Compound & Space group & Case & experimental value & Functional & Remark & Result \\
\hline
TmFePt$_6$(1 1 3) surface & P4/mmm, #123 & - & - & r2SCAN & - & specific surface energy 1.99 J/m^2 \\
YLu & P$\bar{3}$m1, #164 & (2+2) SL & - & LAK & - & mean density of states in a window of roughly ±0.4 eV centred on E$_F$ 1.517 states/eV per atom \\
ZnAg$_3$ & Pmmm, #47 & lattice fixed to that of MgAg$_3$ & - & r2SCAN & - & electron-phonon coupling parameter 0.417; electronic MFP λ$_e$ (T = 300 K) 15.07 nm \\
bismuthinite (Bi2S3) & Pnma & - & bulk modulus 36.6 GPa & r2SCAN & - & bulk modulus B 28 GPa \\
SrNiTi(PO$_4$)$_3$ & R3, #146 & - & - & r²SCAN+U & - & ab-plane hole mass 3.6 m_e; c-axis hole mass m$_h$,c 2.2 m_e \\
FePS & P2$_1$/c, #14 & - & - & r2SCAN & - & V/N 13.0 Å3/atom \\
Mg$_3$CdO$_4$ & Cmmm, #65 & - & - & r²SCAN+rVV10 & doubtful & m$_h$* (harmonic average over directions) 1.358 m_e \\
Hf$_3$Al$_3$C$_5$ & P6$_3$/mmc, #194 & neutral vacant hafnium site (Va$_\text{Hf}$), Wyckoff position 4f (1/3, 2/3, 0.59), Hf-rich conditions & - & r2SCAN & - & formation energy 5.82 eV \\
Ga2AlBSb4 & P-42m & - & - & r2SCAN & - & heat of formation 0.00 eV per atom \\
Ba$_2$Ga$_2$As$_2$P & C2/m, #12 & - & - & r²SCAN+rVV10 & - & first-neighbor distance r(Ga–P) 2.36 Å; first-neighbor distance r(Ga–As) 2.57 Å; first-neighbor distance r(Ba–P) 3.12 Å \\
RbTl(SeO$_4$)$_2$ & R$\bar{3}$, #148 & - & - & r2SCAN & - & mean Bader charge on rubidium atoms 0.91 e; mean Bader charge on thallium atoms 1.82 e; mean Bader charge on selenium atoms 2.95 e; mean Bader charge on oxygen atoms -1.08 e \\
Pa$_2$SnS$_6$ & C2/c, #15 & - & - & r²SCAN+rVV10 & - & theoretical E$_g$ 1.53 eV \\
Mg8Sn & I4/mmm & - & - & r2SCAN & - & V$_{zz}$ at the Sn nucleus -5.09 ×10²¹ V/m²; η$_Q$(Sn) 0.00 \\
Mg2RuGa & P63/mmc & Co substituting for Ru, 1 in 8 & - & r2SCAN & - & energy of substitution 0.78 eV \\
patronite VS$_4$ & - & 300 K & - & r²SCAN+rVV10 & - & median mean free path of heat-carrying phonons 37 nm; median v$_g$ (heat carriers) 3.4 km/s; τ$_{median}$ of heat-conducting phonons 10 ps \\
Y3BiS6 & R-3 & at 300 K & - & r²SCAN+rVV10 & - & median mean free path of heat-carrying phonons 95 nm; median v$_g$ (heat carriers) 2.1 km/s; τ$_{median}$ of heat-conducting phonons 32 ps \\